Calculated properties

[r2SCAN meta-GGA] Y₂PdAl (space group P4/mmm, No. 123): colour CIELAB (L*) = 78, colour CIELAB (a*) = 0.00, colour CIELAB (b*) = 8, colour CIELAB (C*) = 8
[DFT-LDA] Hg3Zn3S4Se2 (space group Pmm2), neutral S-on-Se antisite (next to 4 Hg), 24-atom cell: calculated gap between filled and empty levels = 0.021 eV
[r2SCAN+D4] (011̄3)-oriented Cu₂SiSe₃ surface (space group P3₁, No. 144) (remark: may be polar): surface energy = 0.55 J/m2
[WC] hexagonal zinc selenide, +1.8% shear strain between [11-20] and [1-100]: calculated band gap = 1.50 eV [lab value: unstrained ZnSe (wurtzite, P63mc): band gap 2.8 eV (0 K, direct)]
[r2SCAN meta-GGA] BaSrAg₂Te₂F₂ (space group P4mm, No. 99): energy above hull = 7 meV/atom, cohesive energy = 4.15 eV/atom, density = 6.37 g/cm³, formation energy with spin-orbit coupling = -2.164 eV/atom
[DFT (PBEsol)] NiZnTe (space group F-43m): density of states within about 0.2 eV of the Fermi level = 0.286 states/eV per atom, mean Fermi velocity = 5.532 10⁵ m/s, shear modulus (Hill average) = 34.31 GPa, Young's modulus (Hill average) = 92.78 GPa, elastic constant C11 = 144.2 GPa, elastic constant C12 = 84.83 GPa
[HSE06 + SOC] Mg₇Si₈O₂₂(O₂) (space group C2/m, No. 12), electron carriers: Seebeck coefficient at 300 K (doping 1e+18 per cm³) = -650 μV/K, Seebeck coefficient at 300 K (doping 1e+19 per cm³) = -452 μV/K, Seebeck coefficient at 300 K (doping 1e+20 per cm³) = -254 μV/K, Seebeck coefficient at 300 K (doping 1e+21 per cm³) = -49 μV/K
[r2SCAN+rVV10] rhombohedral RbNdSe₂ (101̄4) deposited on triclinic Te₃SeO₈ (001): work of separation = 0.306 J/m², shortest distance across = 2.60 Å, interface dipole = 0.0520 eV
[r2SCAN+rVV10 and r2SCAN] Ag₃TaS₄ (space group P4̄3m, No. 215): strongest infrared line = 373 cm-1, strongest infrared line's intensity = 445 km/mol, total infrared intensity = 509 km/mol, highest polar longitudinal frequency = 383 cm-1
[r2SCAN meta-GGA] BaPtF₆ (barium hexafluoroplatinate) (space group R3̄, No. 148): bulk modulus = 45 GPa
[r2SCAN meta-GGA] Ni₂₆Pt₆Ge₃₀BSb (space group Pm, No. 6): density = 9.35 g/cm³, energy above competing phases = 36 meV/atom, cohesive energy = 4.65 eV/atom, states at Fermi level = 0.28 per eV per atom
[r2SCAN with HSE06 band edges] orthorhombic ruthenium sesquisilicide, P-on-Si substitution, site 8d at 0.07 0.21 0.94, in the growth that favours it most (remark: further charges may be stable): formation energy with Fermi level at valence band top (charge +1) = -0.14 eV, formation energy with Fermi level at valence band top (charge 0) = 0.94 eV
[MACE-MPA-0 (machine-learned potential)] Pd₇Cd (space group Fm3̄m, No. 225): lowest optical phonon at the zone centre (negative if imaginary) = 87.90 cm⁻¹
[r2SCAN meta-GGA] LaCu₂As₂ (space group P4/nmm, No. 129): band centre from the Fermi level (filled shells, As 4s) = -11.78 eV, electrons per atom (filled shells, As 4p) = 3.9, band centre from the Fermi level (filled shells, As 4p) = -4.08 eV
[r2SCAN+rVV10] Rb₂Se₂ (space group P6̄2m, No. 189): energy above hull = 14 meV/atom, cohesive energy = 2.87 eV/atom, density = 3.58 g/cm³
[vdW-DF] ordered Hf₀.₇₅Ti₀.₂₅O₂ (space group C2/m, No. 12), -0.8% biaxial strain in the (001) plane: volume = 12.4 Å³/atom